compound & space group & case & method & remark & result \\
\hline
Cr$_{2}$RhIr & I4/mmm, no. 139 & - & r2SCAN meta-GGA & - & maximum spin moment within an atomic sphere 2.78 μB \\
LiRh$_{8}$CuIn$_{10}$ & P4/m, no. 83 & (310) face & r2SCAN+rVV10 & - & surface energy per unit area 1.28 J/m2 \\
AlF$_{3}$ (0001) with a Ta$_{4}$AlC$_{3}$ (0001) overlayer & - & - & r2SCAN+rVV10 with HSE06 band edges & this method failed a lab check: a barrier's change between two metals on one substrate & n-type Schottky barrier 2.77 eV; p-type Schottky barrier 7.98 eV \\
BaCuGeO & I4/mmm, no. 139 & - & r2SCAN+rVV10 & - & E$_{form}$ -1.34 eV per atom \\
YSc$_{2}$In$_{3}$Te$_{6}$ & C2/m, no. 12 & - & r2SCAN+rVV10 & - & incompressibility 35 GPa \\
ZnInAsSe & R3m, no. 160 & - & HSE06 hybrid DFT & - & cell volume per atom 26.1 Å3/atom \\
La$_{3}$BeScS$_{7}$ & P6$_{3}$, no. 173 & - & r2SCAN meta-GGA & - & ω$_{max}$ 521 1/cm; maximum longitudinal phonon frequency at the Gamma point 518 1/cm; ⟨ω$_{ph}$⟩ 214 1/cm; θ$_{D}$ (from mean phonon frequency) 410 K; largest phonon DOS gap 78 1/cm; zero-point energy 39.7 meV per atom \\
LaHCl$_{2}$ & R3m, no. 160 & - & r2SCAN+rVV10 & - & hole eff. mass (ab plane) 2.7 mₑ; effective hole mass along the crystallographic c axis 4.7 mₑ \\
Y$_{3}$FeMg$_{5}$ & P$\bar{6}$2m, no. 189 & - & SevenNet-l3i5 (machine-learned potential) & not the ground state; doubtful: it relaxed to a cell whose proportions differ from the given one's by over 8% & incompressibility 46 GPa \\
GdLu$_{3}$O$_{6}$ & R3, no. 146 & - & r2SCAN meta-GGA & - & shear modulus μ 71 GPa; Young's modulus E 185 GPa \\
Ge$_{3}$(PO$_{4}$)F$_{3}$ & P1, no. 1 & holes & HSE06 with spin–orbit coupling & - & (S²σ/τ)_max at T = 300 K subject to abs(S) ≥ 100 μV/K 9.9 ×10¹⁰ W/(m K² s) \\
Tl$_{3}$Ac$_{2}$NpTe$_{6}$ & C2/m, no. 12 & - & r2SCAN+rVV10 & - & total magnetic moment per atom 0.33 Bohr magnetons per atom \\
Ba$_{2}$AgBiO$_{6}$ & Fm$\bar{3}$m, no. 225 & - & r2SCAN meta-GGA & - & plasma energy ħω_p 3.12 eV; Fermi-surface rms average of v$_{F}$ 4.82 ×10⁵ m/s; resistivity–mean free path product (ρλ) 27.3 ×10⁻¹⁶ Ω m² \\
SrNbO$_{3}$ & R$\bar{3}$c, no. 167 & - & r2SCAN meta-GGA & - & magnitude of C$_{Q}$(Nb) 2.74 MHz; highest Nb NQR frequency 0.456 MHz; principal component of the electric field gradient at the oxygen site 0.37 ×10²¹ V/m²; η of the EFG at O 0.15; magnitude of C$_{Q}$(O) 0.231 MHz; highest O NQR frequency 0.069 MHz \\
SrAg$_{2}$SnSe$_{2}$S$_{2}$ & C2, no. 5 & - & r2SCAN+rVV10 & - & nearest-neighbour bond length d(Sn–S) 2.41 Å; nearest-neighbour bond length d(Ag–S) 2.48 Å; nearest-neighbour bond length d(Sn–Se) 2.53 Å; nearest-neighbour bond length d(Sr–Se) 3.25 Å \\
LaYIrZn & F$\bar{4}$3m, no. 216 & - & r2SCAN meta-GGA & - & incompressibility 88 GPa \\